crystal & space group & method & result \\
\hline
Sc$_3$Co$_8$Zn & No. 160 & r2SCAN & average Bader charge of Sc 1.50 e; average Bader charge of Co -0.56 e; average Bader charge of Zn 0.01 e \\
FrCmTe$_2$ & No. 166 & r²SCAN+rVV10 & average Bader charge of Fr 0.76 e; Bader partial charge averaged over Cm sites 1.67 e; average Bader charge of Te -1.22 e \\